Compound	Space group	Theory	Remark	Result
Au2GaPb2	Cmc21	r²SCAN	-	cell volume (Z = 4) 516.0 Å³
CrCS	Pmn21	GGA-PBEsol	-	unit cell volume 64.50 Å³; number of atoms in the cell 6
wurtzite GaP	P63mc	PBEsol+D3	-	unit-cell volume (Z = 2) 81.27 Å³; volume per atom 20.32 Å³
orthorhombic Nb3TaO8	C222, orthorhombic	PET-OMat-S (machine-learned potential)	-	unit cell volume 299.7 Å³; number of formula units Z 2
hexagonal Nb3Se3S	P6_3/m, hexagonal	r²SCAN	-	unit cell volume (14 atoms) 293.0 Å³
Hf2Ir2BiSb	P-4m2	HSE06	-	volume of the unit cell (Z = 1) 127.4 Å³
Ni11Ge2Te4	P4mm	rVV10	-	volume of the unit cell (17 atoms) 271.4 Å³
trigonal LiCaNi2Ge2	P-3m1, trigonal	r²SCAN	-	cell volume (Z = 1) 96.72 Å³
monoclinic Nb2Se3	P2_1/m, monoclinic	r²SCAN+rVV10	-	conventional cell volume (10 atoms) 219.8 Å³
trigonal Ir4Cu5Al3	P3m1, trigonal	GGA-PBEsol	-	cell volume 156.8 Å³; number of atoms in the cell 12; volume per atom 13.06 Å³
half-Heusler TiIrSb	-	r²SCAN	-	cell volume (Z = 4) 231.4 Å³
monoclinic CoNiCu4	P2/m, monoclinic	HISS	doubtful: the cell isn't fully relaxed	volume of the conventional unit cell 72.87 Å³; number of formula units Z 1
ZrTiO4	P-421m	MACE-MPA-0 (machine-learned potential)	-	unit-cell volume (12 atoms) 143.6 Å³
hexagonal LiZn3	P6_3/mmc, hexagonal	PET-OMat-S (machine-learned potential)	-	volume of the conventional unit cell (8 atoms) 115.0 Å³; volume per atom 14.37 Å³
tetragonal FeIr3Ga2	P4/mmm, tetragonal	r²SCAN	-	unit cell volume 82.32 Å³; number of atoms in the cell 6
cubic Rb2CrI6	Fm-3m, cubic	r²SCAN+U+rVV10	-	conventional cell volume 1390 Å³; number of atoms in the cell 36
trigonal GaB2N3	P3m1, trigonal	rMS-RPBEl	-	unit cell volume (6 atoms) 46.48 Å³
tetragonal CsKOsO4	I-4, tetragonal	vdW-DF3-opt1	-	unit cell volume (14 atoms) 339.6 Å³; volume per atom 24.26 Å³
cubic triiron silicide	Fm-3m, cubic	MACE-MPA-0 (machine-learned potential)	-	cell volume 179.2 Å³; number of atoms in the cell 16
monoclinic InAl2GaAs2Sb2	Pm, monoclinic	HSE06	-	volume of the conventional unit cell 218.4 Å³; number of atoms in the cell 8
hexagonal YCu3Al2	P6/mmm, hexagonal	PET-OMat-S (machine-learned potential)	-	unit cell volume (Z = 1) 95.73 Å³
cubic Co3NiSi8	Pm-3m, cubic	PET-OMAD-S (machine-learned potential)	-	conventional cell volume 150.7 Å³; number of formula units Z 1; volume per atom 12.56 Å³
orthorhombic titanium monotelluride	Pnma, orthorhombic	MACE-MPA-0 (machine-learned potential)	-	unit cell volume 171.5 Å³; number of atoms in the cell 8
Pb2ZrNbO6	Pmm2	GGA-PBE	-	unit cell volume 143.9 Å³; number of atoms in the cell 10